* orthorhombic LaCu (space group Pnma): r2SCAN unscreened plasma energy of the conduction electrons 2.69 eV, lowest of the three principal unscreened plasma energies 2.43 eV, energy of the lowest plasmon mode 10.94 eV, negative of the ratio of the real to the imaginary part of the permittivity at 633 nm 0.59, solar absorptance of an opaque sample 37 %, visible light transmission (VLT) through a 10 nm film 29 %
* triclinic AgOs$_{2}$F$_{12}$ (space group P$\bar{1}$): r2SCAN+rVV10 average QTAIM charge of Ag 1.10 e, average QTAIM charge of Os 2.83 e, average QTAIM charge of F -0.56 e
* tetragonal Nb$_{5}$ZnSb$_{2}$ (space group I4/mcm): r2SCAN average energy of a set of vacancies 1.42 eV
* triclinic SrVSbO$_{6}$ (space group P$\bar{1}$), P-1 order with 67% unlike pairs: r2SCAN (remark: doubtful) average electron effective mass 3.32 m0
* a-Ge$_{26}$As$_{39}$S$_{35}$ (at.%): r2SCAN+rVV10 (remark: a learned potential made the glass) density d 3.88 g/cm3
* a-Si$_{0.9}$Ga$_{0.1}$O$_{1.42}$N$_{0.35}$ deposited on Si: r2SCAN with hybrid band edges (remark: a learned potential made the glass; this method failed its lab check) conduction band discontinuity (Si$_{0.9}$Ga$_{0.1}$O$_{1.42}$N$_{0.35}$ relative to Si) 2.432 eV, valence band discontinuity (barrier for holes) 3.837 eV
* monoclinic NaMg$_{2}$In$_{2}$Cl$_{7}$ (space group C2/m): r2SCAN+rVV10 shifted to the HSE06 gap RI at 589 nm (33° from the c axis) 1.93, refractive index along the b axis at 589 nm 1.93, n (λ = 589 nm, E at 22° to a) 1.95
* orthorhombic Te$_{2}$SO$_{7}$ (space group Pmn2$_{1}$): r2SCAN and r2SCAN+rVV10 (remark: signs depend on the cell's orientation) linear EO (Pockels) coefficient r$_{33}$ 11.4 pm/V, linear EO (Pockels) coefficient r$_{23}$ 6.80 pm/V, linear EO (Pockels) coefficient r$_{13}$ 4.45 pm/V, linear EO (Pockels) coefficient r$_{42}$ 3.35 pm/V, linear EO (Pockels) coefficient r$_{51}$ -1.15 pm/V
* trigonal PrPdI (space group P$\bar{3}$m1): r2SCAN+rVV10 electron DOS effective mass 5.1 m0, N$_{C}$ (300 K) 2.9e+20 cm⁻³, energy separation to the next conduction band 0.25 eV, valence-band hole effective mass 1.2 m0, valence-band density-of-states effective mass 1.9 m0, valence band effective density of states N$_{v}$ at 300 K 6.8e+19 cm⁻³
* orthorhombic CaLu$_{2}$O$_{4}$ (space group Pnma), free carriers (electrons): HSE06 + spin-orbit coupling 900 K Seebeck coefficient when doped to 1e+18 carriers per cubic centimeter -610 μV K⁻¹, 900 K Seebeck coefficient when doped to 1e+19 carriers per cubic centimeter -412 μV K⁻¹, 900 K Seebeck coefficient when doped to 1e+20 carriers per cubic centimeter -220 μV K⁻¹, 900 K Seebeck coefficient when doped to 1e+21 carriers per cubic centimeter -70 μV K⁻¹
* monoclinic KMn$_{6}$(P$_{3}$O$_{10}$)(P$_{2}$O$_{7}$)$_{2}$ (space group P2$_{1}$/m): r2SCAN+U per-atom electron population of the occupied K(3p) states 6.0, potassium 3p band centre (filled states only, valence band top at zero) -12.46 eV, per-atom electron population of the occupied Mn(3d) states 5.2, manganese 3d band centre (filled states only, valence band top at zero) -2.02 eV, per-atom electron population of the occupied P(3p) states 1.1, phosphorus 3p band centre (filled states only, valence band top at zero) -6.55 eV
* orthorhombic Ag$_{2}$HgSI$_{2}$ (space group Cmc2$_{1}$): r2SCAN+rVV10 lattice vibrational free energy at 50 K 16 meV/atom, lattice vibrational free energy at 100 K 5 meV/atom, lattice vibrational free energy at 200 K -32 meV/atom, lattice vibrational free energy at 298 K -80 meV/atom, lattice vibrational free energy at 600 K -271 meV/atom, lattice vibrational free energy at 1000 K -584 meV/atom
* monoclinic YSc$_{3}$Te$_{6}$ (space group P2$_{1}$/m): r2SCAN+rVV10 per-atom electron population of the occupied Y(4d) states 1.9, per-atom electron population of the occupied Sc(3d) states 1.7, scandium 3d band centre (filled states only, valence band top at zero) -2.54 eV, per-atom electron population of the occupied Te(5s) states 1.8, tellurium 5s band centre (filled states only, valence band top at zero) -11.15 eV, per-atom electron population of the occupied Te(5p) states 4.6
* monoclinic aluminium chloride (space group C2/m): r2SCAN+rVV10 elastic modulus c$_{11}$ 81.6 GPa, elastic modulus c$_{12}$ 24.2 GPa, elastic modulus c$_{13}$ 4.2 GPa, elastic modulus c$_{22}$ 82.8 GPa, elastic modulus c$_{23}$ 3.7 GPa, elastic modulus c$_{33}$ 27.5 GPa
* TaTcIrAl (space group P42/mmc): r2SCAN mean atomic volume 15 Å^3/atom
* orthorhombic VRuPtAu (space group Pmmm), +3% biaxial strain in the (100) plane: r2SCAN (remark: doubtful) lowest ω$_{opt}$(Γ) (< 0 if imaginary) 74.11 cm^-1